Simulation summary

| formula | space group | method | zero-frequency electronic refractive index | high-frequency dielectric constant ε_∞ | real refractive index (589 nm) | double refraction at long wavelengths | refractive-index anisotropy at 589 nm | V-number |
|---|---|---|---|---|---|---|---|---|
| C8H4N8 | P2_1, #4 | r²SCAN+rVV10 shifted to the HSE06 gap | 1.92 | 3.68 | 2.00 | 0.339 | 0.389 | 15 |